Compound; Space group; Method; Result; measured
TaReO6; P1; DFT-r2SCAN; volume 14 Å^3/atom; -
LiBaSn2 intermetallic; Cmcm, #63; DFT-r2SCAN; magnetic moment 0.0 μ_B/atom; -
rubidium iron palladium fluoride RbFePdF6; F-43m, #216; DFT-HSE06; magnetic moment 0.3 μ_B/atom; -
thallium tin telluride Tl2Sn2Te3; R-3m, #166; optB86b-vdW; "calculated density 7.25 g/cm3; ΔE vs. competing phases 29 meV per atom"; -
lead cadmium sulfide PbCdS2; Cm, #8; DFT-r2SCAN; magnetic moment 0.0 μ_B/atom; -
NaHfON; P21/m, #11; DFT-r2SCAN; "calculated density 7.63 g/cm3; atomisation energy per atom 5.98 eV/atom"; -
LaSCl; Pnma, #62; DFT-PBE; "calculated density 4.72 g/cm3; ΔE vs. competing phases 78 meV per atom; atomisation energy per atom 5.18 eV/atom"; LaSCl (orthorhombic, α-CeSI type, Pbca): density = 4.16 g/cm³ (X-ray density, X-ray powder diffraction)
MoP; P-6m2; PET-OMat-S (machine-learned potential); minimum optical phonon frequency ω_min at the Γ point (imaginary modes negative) 370.8 cm-1; -